Calculated properties

- Fe2O3 [Pna21]: r²SCAN+U+rVV10 magnetic moment 0.00 μB per formula unit
- CuPt₂Cr [P4/mmm]: r2SCAN net magnetic moment 3.29 μB per formula unit
- NH₄Cl phase III: r2SCAN net magnetic moment 0.00 μB per formula unit
- L12 Pd3Sn [Pm-3m]: r2SCAN total magnetic moment 0.00 μB per formula unit
- AgPtLa [Cmcm]: r2SCAN total spin moment per formula unit 0.00 μB
- VNbNa₂N₄ [P4mm]: r2SCAN magnetic moment per formula unit 0.00 μB
- KGeF₃ [R3̄m]: r²SCAN+rVV10 net moment 0.00 μB/formula unit
- linnaeite (Co₃S₄): PBE (remark: in its own antiferromagnetic order) total magnetic moment 0.00 μB per formula unit